Compound, Space group, Method, Cell volume V [Å³], Number of formula units Z, Volume per atom [Å³]
Rb3BrI2, "P-3m1, No. 164", HSE12, 289.4, 1, 48.23